rock-salt ScN (#225), vanadium at the scandium position, 1/16 substitution / PET-OMat-S (machine-learned potential) / substitution energy: 2.14 eV
Co3 Pd1 Si4 (#146), $\mathrm{Al_{Co}}$ center, 1/12 substitution / DFT-PBE (remark: doubtful: it includes the strain energy of another functional's geometry) / substitution energy: 2.06 eV
Al1 Ga1 In1 P3 (#156), $\mathrm{Zn_{Al}}$ center, 1/4 substitution / DFT (r2SCAN) / substitution energy: 1.47 eV
beta-InSe, $\mathrm{P_{Se}}$ center, 1/16 substitution / optB88-vdW (remark: doubtful: it includes the strain energy of another functional's geometry) / substitution energy: 1.62 eV
ordered GeS$_{0.25}$Se$_{0.5}$Te$_{0.25}$ (#6), $\mathrm{As_{Se}}$ center (site 1 of 2), 1/8 substitution / rVV10 / substitution energy: 1.18 eV
N1 W1 (#194), $\mathrm{Ta_{W}}$ center (site 2 of 2), 1/16 substitution / r²SCAN+SOC (remark: doubtful: it includes the strain energy of another functional's geometry) / substitution energy: -1.97 eV
ordered In$_{0.75}$Ga$_{0.25}$Se$_{0.75}$S$_{0.25}$ (#156), $\mathrm{P_{S}}$ center, 1/4 substitution / PBE+D4 (remark: doubtful: it includes the strain energy of another functional's geometry) / substitution energy: 1.90 eV
As2 Ga1 Li1 Na2 (#64), $\mathrm{Sn_{As}}$ center (site 1 of 2), 1/8 substitution / BLYP+D3 (remark: doubtful: it includes the strain energy of another functional's geometry) / substitution energy: 1.88 eV
GaAl5Sb6 (P3m1), Sn substituting for Al (site 1 of 5), 1 in 15 / PET-OMAD-S+D3(BJ) (machine-learned potential) / substitution energy: 0.35 eV
CuPt-ordered InGaSb2 (R3m), Sn substituting for In, 1 in 7 / DFT-PBEsol (remark: doubtful: it includes the strain energy of another functional's geometry) / substitution energy: 0.30 eV
ordered Sn$_{0.875}$Ge$_{0.125}$ (#215), $\mathrm{Ga_{Ge}}$ center, 1/4 substitution / DFT (r2SCAN) (remark: doubtful) / substitution energy: -0.15 eV
Cr1 Na1 Se2 (#166), $\mathrm{Ca_{Na}}$ center, 1/7 substitution / SevenNet-0 (machine-learned potential) / substitution energy: -1.50 eV
ordered Cd$_{0.75}$Hg$_{0.25}$S$_{0.5}$Se$_{0.5}$ (#25), $\mathrm{P_{S}}$ center (next to 2 Cd and 2 Hg), 1/8 substitution / DFT (r2SCAN) / substitution energy: 1.94 eV
Ge3 N4 (#220), $\mathrm{Hf_{Ge}}$ center, 1/12 substitution / MACE-MPA-0 (machine-learned potential) / substitution energy: -3.02 eV
YSc2Al2N5 (R3m), Hf substituting for Sc (site 2 of 2), 1 in 8 / MACE-MPA-0 (machine-learned potential) / substitution energy: -0.64 eV
GaAl5N6 (P31m), Si substituting for N (site 2 of 3), 1 in 18 / SevenNet-0+D3(BJ) (machine-learned potential) / substitution energy: 7.46 eV
Cs$_2$NaInF$_6$ double perovskite, $\mathrm{Ca_{Na}}$ center, 1/4 substitution / WC (remark: doubtful: it includes the strain energy of another functional's geometry) / substitution energy: -0.71 eV
O6 Si2 Ti1 (#5), $\mathrm{N_{O}}$ center (site 3 of 3), 1/24 substitution / DFT-PBE / substitution energy: 5.34 eV
HfTiN (Cmmm), C substituting for N (next to 4 Hf and 2 Ti), 1 in 8 / DFT-PBE / substitution energy: 1.76 eV
Hf1 S2 Te2 W1 (#156), $\mathrm{Bi_{Te}}$ center (next to 3 W), 1/8 substitution / PET-OMAD-S (machine-learned potential) (remark: doubtful: it includes the strain energy of another functional's geometry) / substitution energy: 0.98 eV
LaFeSi (P4/nmm), Co substituting for Fe, 1 in 8 / DFT-PBEsol / substitution energy: -0.43 eV
C11b Hf$_2$Cu, $\mathrm{Sc_{Hf}}$ center, 1/18 substitution / DFT-PBE / substitution energy: 0.04 eV
ordered Sn$_{0.5}$Ge$_{0.3}$Si$_{0.2}$ (#8), $\mathrm{Al_{Sn}}$ center (next to 4 Sn), 1/15 substitution / DFT (LDA) / substitution energy: 0.07 eV
Li2Mg3As2Se (P4/mmm), Bi substituting for Se, 1 in 4 / DFT-PBEsol / substitution energy: 3.32 eV